Computed values

When AuInGeTe4 (I-4) (temperature: 300) is calculated with r2SCAN, the highest principal lattice thermal conductivity (LTC) at 300 K from an r2SCAN phonon BTE calculation is 1.05 W m-1 K-1, the average lattice thermal conductivity κ_L at 300 K without isotope scattering (Boltzmann transport equation, r2SCAN) is 0.97 W m-1 K-1, the τ_4ph⁻¹/τ_tot⁻¹ for heat-carrying modes (r2SCAN-BTE, T = 300 K) is 17.7 %, the phonon mean free path at 50% cumulative lattice thermal conductivity at 300 K (BTE, r2SCAN) is 51.8 nm, the a-axis lattice thermal conductivity at 300 K (r2SCAN, phonon BTE) is 1.05 W m-1 K-1 and the b-axis κ_l at T = 300 K obtained by solving the BTE with the r²SCAN functional is 1.05 W m-1 K-1.
We ran r2SCAN on Cu2InBSe4 (I-4) and found that its G-modulus is 32.3 GPa, its E is 84.8 GPa, its lateral contraction ratio ν is 0.31, its density ρ is 5.73 g cm⁻³, its bulk modulus −V(∂P/∂V) is 75.0 GPa and its universal anisotropic index is 0.55.
We ran BLYP on B2 TiCo (Pm-3m) and found that its magnetic moment is 0.45 μB/atom.
When InB2P2Sb (P3m1) is calculated with BEEF-vdW, the min. optical phonon freq. at Γ (imag. as negative) is 61.01 1/cm.
When K2CuNbSe4 (Fddd) is calculated with HSE06, the calculated smallest direct gap is 2.698 eV.
When ZnBe2Se3 (Cc) is calculated with r2SCAN, the 44 component of the elastic stiffness tensor in Voigt notation is 40.7 GPa, the 55 component of the elastic stiffness tensor in Voigt notation is 39.8 GPa, the 66 component of the elastic stiffness tensor in Voigt notation is 49.7 GPa, the 15 component of the elastic stiffness tensor in Voigt notation is 13.2 GPa, the 25 component of the elastic stiffness tensor in Voigt notation is -12.3 GPa and the 35 component of the elastic stiffness tensor in Voigt notation is 0.9 GPa.
When RbNaS (P4/nmm) is calculated with the RPA on a reaction (on r2SCAN's orbitals), the reaction energy ΔE for decomposition releasing solid S in the random-phase approximation is 3.95 eV per S atom.
We ran PBEsol on KTe (potassium telluride) (P6_3/mmc) and found that its min. optical phonon freq. at Γ (imag. as negative) is 30.35 1/cm.
When AgAlO2 (silver aluminum oxide) (P6_3/mmc) (under +3.38% shear between [11-20] and [0001]) is calculated with PBEsol, the ΔE vs. the undeformed cell is 0.789 meV/atom and the shear stress τ is 0.667 GPa.
When Sc2HfPd5 (Pbam) is calculated with r2SCAN, the Sc 3d partial density of states at the Fermi level per eV per Sc atom is 0.52, the Hf 5d partial density of states at the Fermi level per eV per Hf atom is 0.99 and the Pd 4d partial density of states at the Fermi level per eV per Pd atom is 0.19.
When Gd8Sn3O8 (gadolinium tin oxide) (C2/m) is calculated with r2SCAN, the 11 component of the elastic stiffness tensor in Voigt notation is 151 GPa, the 12 component of the elastic stiffness tensor in Voigt notation is 66.4 GPa, the 13 component of the elastic stiffness tensor in Voigt notation is 56.5 GPa, the 22 component of the elastic stiffness tensor in Voigt notation is 161 GPa, the 23 component of the elastic stiffness tensor in Voigt notation is 60.5 GPa and the 33 component of the elastic stiffness tensor in Voigt notation is 141 GPa.
When the (10-10) surface plane of La2Cu3Si (lanthanum copper silicide) (P6_3/mmc) (t_film = 4.8 Å) is calculated with PBEsol, the density of electronic states g(E) within roughly 0.2 eV on either side of the Fermi level is 0.950 states/eV per atom.